Simulation summary

AgAuO2 (No. 14), Au vacancy by r2SCAN with HSE06 band edges (remark: further charges may be stable) → transition level above valence band (+1/-1) 0.27 eV, transition level below conduction band (+1/-1) 1.55 eV
Zn4TeSe3 (P-43m), Zn vacancy by HSE06 (remark: further charges may be stable) → transition level above valence band (+2/-1) 0.30 eV, transition level below conduction band (+2/-1) 1.83 eV, transition level above valence band (-1/-2) 0.84 eV, transition level below conduction band (-1/-2) 1.29 eV